Computed values

Compound	Space group	Method	Remark	Result
trigonal Se	P3221	GGA-PBEsol	doubtful: it relaxed to a cell whose proportions differ from the given one's by over 8%	cell volume 72.20 Å³; number of atoms in the cell 3
rhombohedral NiMgLa$_2$O$_6$	R$\bar{3}$	r²SCAN+U	-	unit-cell volume (hexagonal axes, 30 atoms) 342.3 Å³
K2TaAsO6	Fm-3m	GGA-PBEsol	-	volume of the unit cell 457.4 Å³; number of atoms in the cell 40
cubic LuSeCl	F$\bar{4}$3m	vdW-DF-C09	-	unit cell volume (12 atoms) 286.3 Å³
monoclinic Cs$_{10}$As$_2$S$_8$BrCl$_3$	Cm	HSEsol	-	cell volume (48 atoms) 1885 Å³
La4SnSe3	I4/mmm	r²SCAN	-	unit cell volume 487.4 Å³; number of formula units Z 2
YAgNi	Imma	GGA-PBEsol	-	cell volume 211.6 Å³; number of formula units Z 4; volume per atom 17.64 Å³
B1 LiBr	-	GGA-PBEsol	-	volume of the unit cell (Z = 4) 158.3 Å³
monoclinic Al$_2$Be$_7$S$_{10}$	C2	r²SCAN	-	cell volume V (Z = 2) 611.8 Å³; volume per atom 16.10 Å³
t-ZrO$_2$	-	revPBE	-	volume of the unit cell 70.67 Å³; number of atoms in the cell 6
tetragonal TiLi$_2$MgS$_4$	I$\bar{4}$2m	r²SCAN-L	-	unit cell volume (Z = 2) 334.1 Å³; volume per atom 20.88 Å³
TiSn3S7Se	Cm	PBE+D3(BJ)	-	volume of the conventional unit cell (Z = 2) 530.9 Å³
Hf2ZrS6	C2/m	r²SCAN+rVV10	-	unit cell volume (Z = 2) 415.4 Å³
Ag3In2GaO6	C2/m	HSE	-	volume of the unit cell (24 atoms) 331.6 Å³; volume per atom 13.82 Å³
tetragonal AlInAg$_2$Se$_4$	I$\bar{4}$	r²SCAN+rVV10	-	volume of the unit cell 414.4 Å³; number of formula units Z 2; volume per atom 25.90 Å³
rhombohedral PbSrF$_6$	R$\bar{3}$m	LDA+U	-	unit cell volume (hexagonal axes) 327.1 Å³; number of formula units Z 3; volume per atom 13.63 Å³